First-principles data

## cubic SnTa2F12 (space group P213)
r2SCAN results
magnetic moment: 0.00 μB/formula unit

## tetragonal La2MgGa (space group P4/mmm)
r2SCAN results
net magnetic moment: 0.17 μB per formula unit

## tetragonal Mg4HgZn3Te8 (space group P-4)
r²SCAN+rVV10 results
net moment per formula unit: 0.00 μB

## rhombohedral MgSb2Te4 (space group R-3m)
vdW-DF3-opt2 results
net magnetic moment: 0.00 μB/formula unit

## K3Fe2ZnF9 (space group P4/mmm)
PBE+U results
net moment: 0.00 μB/formula unit

## tetragonal BaLaIr3Ge5 (space group P4mm)
SCAN results
M_tot: 0.00 μB per formula unit

## orthorhombic CoPtNi (space group Imm2)
PBEsol results
net magnetic moment: 2.82 μB per formula unit

## monoclinic La2Pt6Ga (space group C2/m)
r2SCAN results
total spin moment: 0.00 μB per formula unit

## Cs6Cr5S8 (space group I4mm)
r2SCAN results
magnetic moment per formula unit: 0.00 μB

## orthorhombic Pt8Au (space group Immm)
r²SCAN+rVV10 results
total spin moment: 0.00 μB/formula unit

## FeGa2Te4 (space group P-42m)
HSE12s results
remark: not the ground state
net moment: 4.00 μB/formula unit

## ScGa2 (space group Imma)
r2SCAN results
total magnetic moment per formula unit: 0.00 μB

## tetragonal TlSr2FeO5 (space group P4/mmm)
r2SCAN results
magnetic moment: 0.00 μB per formula unit

## monoclinic Mn5S6 (space group C2/m)
r2SCAN results
net moment per formula unit: 0.00 μB

## RbLuO2 (space group R-3m)
HSE06 results
total spin moment: 0.00 μB per formula unit

## L10 CoPt (space group P4/mmm)
LAK results
total magnetic moment per formula unit: 2.47 μB

## CoIrSb6 (space group Pn-3)
r2SCAN results
M_tot: 0.00 μB per formula unit

## InMoN2 (space group C2/m)
r2SCAN results
net moment: 0.00 μB/formula unit

## orthorhombic Ti2ZnPb (space group Cmmm)
r2SCAN results
total magnetic moment: 0.00 μB/formula unit

## tetragonal Sc2Ni3Sn2 (space group P-4m2)
r2SCAN results
magnetic moment per formula unit: 0.00 μB

## Na2Co(CO3)2 (space group R-3)
r²SCAN+U results
total spin moment: 0.00 μB/formula unit

## hexagonal FeBC (space group P-6m2)
r2SCAN results
remark: another spin order may be lower
net moment per formula unit: 2.86 μB

## HoAl3(BO3)4 (space group R32)
r2SCAN results
remark: 4f moments left out
magnetic moment per formula unit: 0.00 μB

## cubic HgPb3 (space group Pm-3m)
r²SCAN+rVV10 results
total magnetic moment: 0.00 μB per formula unit

## triclinic KLi3Mg4V4Si16O48 (space group P-1)
r2SCAN results
total magnetic moment: 0.00 μB per formula unit

## L21 Fe2CrAl
r2SCAN results
magnetic moment: 0.00 μB/formula unit

## tetragonal BaMn2As2 (space group I4/mmm)
LAK results
magnetic moment per formula unit: 0.00 μB

## VO2(R)
BEEF-vdW results
total spin moment: 1.00 μB/formula unit

## triclinic CsCeSn2Br8 (space group P-1)
r²SCAN+U results
magnetic moment: 1.00 μB per formula unit

## orthorhombic ScCr2Co (space group Pmma)
r2SCAN results
magnetic moment: 0.22 μB/formula unit

## tetragonal Pt4Be3 (space group I4/mmm)
r2SCAN results
magnetic moment per formula unit: 0.00 μB

## NaPt2BeB (space group Fdd2)
PBE results
magnetic moment: 0.00 μB per formula unit